Simulation summary

[r2SCAN+rVV10] rhombohedral yttrium oxide bromide (YOBr) (R-3m, rhombohedral), temperature: 300: vdW-corrected r2SCAN phonon thermal conductivity κ_ph in the direction of best heat conduction at 300 K = 15.5 W/mK, average lattice thermal conductivity κ_L at 300 K without isotope scattering (Boltzmann transport equation, r2SCAN) = 10.98 W/mK, fractional four-phonon contribution to the inverse lifetime of heat-carrying phonons at 300 K from Boltzmann transport theory at the r2SCAN level = 5 %, Λ at κ_cum/κ_L = 0.5 (r2SCAN phonon BTE, 300 K) = 58.1 nm
[r2SCAN+D4] trigonal PtHf2Se4S2 (P-3m1, trigonal): vdW-corrected r2SCAN phonon thermal conductivity κ_ph in the direction of best heat conduction at 300 K = 24.3 W/mK, fractional four-phonon contribution to the inverse lifetime of heat-carrying phonons at 300 K from Boltzmann transport theory at the r2SCAN level = 7 %
[r2SCAN+D4] trigonal Ga2HfSe4 (P-3m1, trigonal), temperature: 300: vdW-corrected r2SCAN phonon thermal conductivity κ_ph in the direction of best heat conduction at 300 K = 13.8 W/mK, lattice thermal conductivity along the least conductive direction at 300 K (BTE, r2SCAN) = 0.65 W/mK, lattice thermal conductivity anisotropy κ_max/κ_min at 300 K (dispersion-corrected r2SCAN) = 21.2, average lattice thermal conductivity κ_L at 300 K without isotope scattering (Boltzmann transport equation, r2SCAN) = 9.67 W/mK, mean relative phonon linewidth at 300 K (dispersion-corrected r2SCAN) = 1.7 %, off-diagonal share of the lattice thermal conductivity at 300 K from r2SCAN Boltzmann transport = 1 %
[r2SCAN+D4] trigonal Bi2PtTeSe4 (P3m1, trigonal), temperature: 300: vdW-corrected r2SCAN phonon thermal conductivity κ_ph in the direction of best heat conduction at 300 K = 6.6 W/mK, lattice thermal conductivity along the least conductive direction at 300 K (BTE, r2SCAN) = 0.44 W/mK, average lattice thermal conductivity κ_L at 300 K without isotope scattering (Boltzmann transport equation, r2SCAN) = 4.65 W/mK, ⟨Γ/ω⟩ (phonon BTE, r2SCAN, 300 K) = 2.1 %, Λ at κ_cum/κ_L = 0.5 (r2SCAN phonon BTE, 300 K) = 40.2 nm